Calculated properties

r²SCAN gives LiAlPb₂O₆ (#146) a formation energy per atom of -1.74 eV/atom.

PET-OMat-S (machine-learned potential) gives YZrCoNiAl (#25) (superlattice with a 1 + 1 repeat) a formation energy per atom of -0.46 eV/atom.

r²SCAN predicts that Sr₆In₅Ga (#65) has a formation energy per atom of -0.51 eV/atom.

r²SCAN gives Ti₃Ir₂PdGaAl₂ (#38) a formation energy per atom of -0.86 eV/atom.

LDA predicts that Rh₂PdSb (#139) has a formation energy per atom of -0.26 eV/atom.

r²SCAN gives Lu5Mg24 (I-43m) a formation energy per atom of -0.03 eV/atom.

r2SCAN+rVV10 predicts that CaAg₂Te₂ (#164) has a formation energy per atom of -0.80 eV/atom.

r²SCAN predicts that La2Pt2SiAs (Imm2) has a formation energy per atom of -1.38 eV/atom.

HSE06 gives Fe₅B₂ (#65) (remark: doubtful: it includes the strain energy of another functional's geometry) a formation energy per atom of -0.09 eV/atom.

r2SCAN+rVV10 gives Pt₂GaSe₅F (#164) a formation energy per atom of -0.78 eV/atom.

MACE-MPA-0 (machine-learned potential) predicts that Y₂Se₂Te (#164) has a formation energy per atom of -1.67 eV/atom.

r²SCAN predicts that Zn₃PdO₄ (#131) has a formation energy per atom of -1.34 eV/atom.

PET-OMat-S (machine-learned potential) predicts that MgY2Li (P4mm) has a formation energy per atom of 0.01 eV/atom.

r²SCAN gives Ti4Rh7Ge6 (Im-3m) a formation energy per atom of -0.73 eV/atom.

r²SCAN gives Ba₂AuIn₂ (#38) a formation energy per atom of -0.60 eV/atom.

MACE-MPA-0 (machine-learned potential) gives CsAgCdO₂ (#12) a formation energy per atom of -0.83 eV/atom.

r²SCAN gives Mg₆Ag₅Al (#71) a formation energy per atom of -0.17 eV/atom.

r2SCAN+rVV10 gives Ba8PN3Br4 (R-3m) a formation energy per atom of -1.54 eV/atom.

r2SCAN+SOC gives Lu₃AsS₂ (#164) a formation energy per atom of -1.98 eV/atom.

HSE06 gives Ag7Co3 (C2/m) (remark: doubtful: it includes the strain energy of another functional's geometry) a formation energy per atom of 0.05 eV/atom.

r²SCAN predicts that Ba₂SnO₄ (#123) has a formation energy per atom of -2.58 eV/atom.

r²SCAN predicts that SrNi₉P₅ (#194) has a formation energy per atom of -0.70 eV/atom.

r²SCAN gives RaRhCuH₆ (#187) a formation energy per atom of -0.29 eV/atom.

r²SCAN predicts that CaTeO₃ (#14) has a formation energy per atom of -2.14 eV/atom. As measured, CaTeO3 (phase not stated) has a formation enthalpy of -1123 kJ/mol.